## Y2Ni3SnGe4 (space group #115)
MACE-MPA-0 (machine-learned potential) results
remark: without LO-TO splitting
highest-frequency Γ mode without LO–TO splitting: 286 1/cm

## ZrRuIrSi2 (space group #119)
LDA results
enthalpy of formation: -0.89 eV per atom